| formula | symmetry | case | theory | static ε_r | lab value |
|---|---|---|---|---|---|
| LiH | R3m | -4.5% biaxial strain in the (0001) plane, other dimensions held | GGA-PBEsol | 11.5 | unstrained LiH (Fm-3m): static permittivity 12.9 (298 K, lithium-7 isotope) |